Calculated properties

r2SCAN+SOC run on orthorhombic MgPdPt2O6 [Cmmm], electrons in the conduction band (remark: The undoped crystal's own electrons and holes change the coefficient by 10 μV/K or more up to 10¹⁹ per cm³ at 900 K, and the second set's often at heavier doping and lower temperature too. Those values, of which some even have their sign reversed, hang on the gap, and on giving electrons and holes the same relaxation time. r2SCAN usually makes a gap too narrow. HSE06 gives these bands a gap of 2.18 eV) finished: S (300 K, doping 1e+18 cm⁻³) = -662 μV/K, S (300 K, doping 1e+19 cm⁻³) = -464 μV/K, S (300 K, doping 1e+20 cm⁻³) = -269 μV/K, S (300 K, doping 1e+21 cm⁻³) = -108 μV/K
HSE06+SOC run on KAu(SO4)2 [C2/c], electrons (remark: The electrons are so heavy that they may hop rather than move in bands, which the calculation assumes) finished: S (300 K, doping 1e+18 cm⁻³) = -743 μV/K, S (300 K, doping 1e+19 cm⁻³) = -545 μV/K, S (300 K, doping 1e+20 cm⁻³) = -347 μV/K, S (300 K, doping 1e+21 cm⁻³) = -155 μV/K
HSE06+SOC run on tetragonal Ru4Al3B2 [P4/mmm], holes finished: S (300 K, doping 1e+18 cm⁻³) = -1 μV/K, S (300 K, doping 1e+19 cm⁻³) = -1 μV/K, S (300 K, doping 1e+20 cm⁻³) = -1 μV/K, S (300 K, doping 1e+21 cm⁻³) = 0 μV/K
r2SCAN+SOC run on monoclinic Sr2Zn(OH)6 [P2_1/c], holes (remark: The holes are so heavy that they may hop rather than move in bands, which the calculation assumes) finished: S (300 K, doping 1e+18 cm⁻³) = 697 μV/K, S (300 K, doping 1e+19 cm⁻³) = 499 μV/K, S (300 K, doping 1e+20 cm⁻³) = 303 μV/K, S (300 K, doping 1e+21 cm⁻³) = 119 μV/K
HSE06+SOC run on olivine-type NaYGeO4, holes finished: S (300 K, doping 1e+18 cm⁻³) = 697 μV/K, S (300 K, doping 1e+19 cm⁻³) = 498 μV/K, S (300 K, doping 1e+20 cm⁻³) = 300 μV/K, S (300 K, doping 1e+21 cm⁻³) = 112 μV/K
HSE06+SOC run on InAsSe [Pnma], electrons finished: S (300 K, doping 1e+18 cm⁻³) = -369 μV/K, S (300 K, doping 1e+19 cm⁻³) = -180 μV/K
HSE06+SOC run on rhombohedral ordered Sn0.5Ge0.5Te [R3m], electrons in the conduction band finished: S (300 K, doping 1e+18 cm⁻³) = -82 μV/K, S (300 K, doping 1e+19 cm⁻³) = -195 μV/K, S (300 K, doping 1e+20 cm⁻³) = -122 μV/K, S (300 K, doping 1e+21 cm⁻³) = -39 μV/K
r2SCAN+SOC run on trigonal Hf2N2S [P-3m1], holes finished: S (300 K, doping 1e+18 cm⁻³) = 396 μV/K, S (300 K, doping 1e+19 cm⁻³) = 207 μV/K, S (300 K, doping 1e+20 cm⁻³) = 71 μV/K
HSE06+SOC run on tetragonal ordered CaSe0.5S0.5 [P4/nmm], holes finished: S (300 K, doping 1e+18 cm⁻³) = 451 μV/K, S (300 K, doping 1e+19 cm⁻³) = 262 μV/K, S (300 K, doping 1e+20 cm⁻³) = 117 μV/K, S (300 K, doping 1e+21 cm⁻³) = 30 μV/K
r2SCAN+SOC run on orthorhombic Ag3SbS4 [Pmn2_1], holes (remark: The undoped crystal's own electrons and holes change the coefficient by 10 μV/K or more up to 10¹⁸ per cm³ at 600 K and up to 10¹⁹ at 900 K, and the second set's often at heavier doping and lower temperature too. Those values, of which some even have their sign reversed, hang on the gap, and on giving electrons and holes the same relaxation time. r2SCAN usually makes a gap too narrow. HSE06 gives these bands a gap of 1.20 eV) finished: S (300 K, doping 1e+18 cm⁻³) = 512 μV/K, S (300 K, doping 1e+19 cm⁻³) = 320 μV/K, S (300 K, doping 1e+20 cm⁻³) = 165 μV/K, S (300 K, doping 1e+21 cm⁻³) = 78 μV/K
HSE06+SOC run on orthorhombic-I ZrO2, electrons in the conduction band finished: S (300 K, doping 1e+18 cm⁻³) = -648 μV/K, S (300 K, doping 1e+19 cm⁻³) = -450 μV/K, S (300 K, doping 1e+20 cm⁻³) = -254 μV/K, S (300 K, doping 1e+21 cm⁻³) = -86 μV/K
HSE06+SOC run on rhombohedral SrTiO3 [R-3c], electrons in the conduction band finished: S (300 K, doping 1e+18 cm⁻³) = -596 μV/K, S (300 K, doping 1e+19 cm⁻³) = -399 μV/K, S (300 K, doping 1e+20 cm⁻³) = -212 μV/K, S (300 K, doping 1e+21 cm⁻³) = -76 μV/K
HSE06+SOC run on monoclinic Zn3Te2Se [Cc], holes finished: S (300 K, doping 1e+18 cm⁻³) = 448 μV/K, S (300 K, doping 1e+19 cm⁻³) = 262 μV/K, S (300 K, doping 1e+20 cm⁻³) = 112 μV/K, S (300 K, doping 1e+21 cm⁻³) = 32 μV/K
r2SCAN+SOC run on α-Zr(SO4)2, electrons in the conduction band finished: S (300 K, doping 1e+18 cm⁻³) = -676 μV/K, S (300 K, doping 1e+19 cm⁻³) = -478 μV/K, S (300 K, doping 1e+20 cm⁻³) = -280 μV/K, S (300 K, doping 1e+21 cm⁻³) = -91 μV/K
HSE06+SOC run on rhombohedral Sr4PdO6 [R-3c], holes finished: S (300 K, doping 1e+18 cm⁻³) = 581 μV/K, S (300 K, doping 1e+19 cm⁻³) = 385 μV/K, S (300 K, doping 1e+20 cm⁻³) = 205 μV/K, S (300 K, doping 1e+21 cm⁻³) = 93 μV/K
r2SCAN+SOC run on orthorhombic Na2AuSb [Cmcm], holes (remark: The undoped crystal's own electrons and holes change the coefficient by 10 μV/K or more up to 10¹⁹ per cm³ at 600 K and up to 10¹⁹ at 900 K, and the second set's often at heavier doping and lower temperature too. Those values, of which some even have their sign reversed, hang on the gap, and on giving electrons and holes the same relaxation time. r2SCAN usually makes a gap too narrow. HSE06 gives these bands a gap of 0.53 eV) finished: S (300 K, doping 1e+18 cm⁻³) = 537 μV/K, S (300 K, doping 1e+19 cm⁻³) = 340 μV/K, S (300 K, doping 1e+20 cm⁻³) = 155 μV/K, S (300 K, doping 1e+21 cm⁻³) = 28 μV/K
HSE06+SOC run on Cs3GeF7 [P4/mbm], holes finished: S (300 K, doping 1e+18 cm⁻³) = 796 μV/K, S (300 K, doping 1e+19 cm⁻³) = 597 μV/K, S (300 K, doping 1e+20 cm⁻³) = 399 μV/K, S (300 K, doping 1e+21 cm⁻³) = 196 μV/K
HSE06+SOC run on monoclinic Ba3Si4P6 [P2_1/m], holes finished: S (300 K, doping 1e+18 cm⁻³) = 408 μV/K, S (300 K, doping 1e+19 cm⁻³) = 219 μV/K, S (300 K, doping 1e+20 cm⁻³) = 93 μV/K, S (300 K, doping 1e+21 cm⁻³) = 39 μV/K
HSE06+SOC run on monoclinic Ag2PbO2 [C2/c], holes finished: S (300 K, doping 1e+18 cm⁻³) = 632 μV/K, S (300 K, doping 1e+19 cm⁻³) = 434 μV/K, S (300 K, doping 1e+20 cm⁻³) = 240 μV/K, S (300 K, doping 1e+21 cm⁻³) = 72 μV/K
HSE06+SOC run on olivine-type CaMgGeO4, holes finished: S (300 K, doping 1e+18 cm⁻³) = 710 μV/K, S (300 K, doping 1e+19 cm⁻³) = 512 μV/K, S (300 K, doping 1e+20 cm⁻³) = 317 μV/K, S (300 K, doping 1e+21 cm⁻³) = 144 μV/K
r2SCAN+SOC run on Mg7SiN6 [Ibam], electrons finished: S (300 K, doping 1e+18 cm⁻³) = -329 μV/K, S (300 K, doping 1e+19 cm⁻³) = -149 μV/K, S (300 K, doping 1e+20 cm⁻³) = -41 μV/K
r2SCAN+SOC run on Ba3Sb2O [Pbam], electrons (remark: The undoped crystal's own electrons and holes change the coefficient by 10 μV/K or more up to 10¹⁸ per cm³ at 600 K and up to 10¹⁹ at 900 K, and the second set's often at heavier doping and lower temperature too. Those values hang on the gap, and on giving electrons and holes the same relaxation time. r2SCAN usually makes a gap too narrow. HSE06 gives these bands a gap of 0.90 eV) finished: S (300 K, doping 1e+18 cm⁻³) = -564 μV/K, S (300 K, doping 1e+19 cm⁻³) = -366 μV/K, S (300 K, doping 1e+20 cm⁻³) = -175 μV/K, S (300 K, doping 1e+21 cm⁻³) = -54 μV/K
r2SCAN+SOC run on trigonal Sn2TeS6 [P-31m], holes (remark: The undoped crystal's own electrons and holes change the coefficient by 10 μV/K or more up to 10¹⁸ per cm³ at 900 K, and the second set's often at heavier doping and lower temperature too. Those values hang on the gap, and on giving electrons and holes the same relaxation time. r2SCAN usually makes a gap too narrow. HSE06 gives these bands a gap of 1.36 eV) finished: S (300 K, doping 1e+18 cm⁻³) = 542 μV/K, S (300 K, doping 1e+19 cm⁻³) = 344 μV/K, S (300 K, doping 1e+20 cm⁻³) = 157 μV/K, S (300 K, doping 1e+21 cm⁻³) = 47 μV/K
r2SCAN+SOC run on marcasite-type RuAs2 [Pnnm], electrons (remark: The undoped crystal's own electrons and holes change the coefficient by 10 μV/K or more up to 10¹⁸ per cm³ at 600 K and up to 10¹⁹ at 900 K, and the second set's often at heavier doping and lower temperature too. Those values hang on the gap, and on giving electrons and holes the same relaxation time. r2SCAN usually makes a gap too narrow. HSE06 gives these bands a gap of 0.97 eV) finished: S (300 K, doping 1e+18 cm⁻³) = -543 μV/K, S (300 K, doping 1e+19 cm⁻³) = -346 μV/K, S (300 K, doping 1e+20 cm⁻³) = -162 μV/K, S (300 K, doping 1e+21 cm⁻³) = -47 μV/K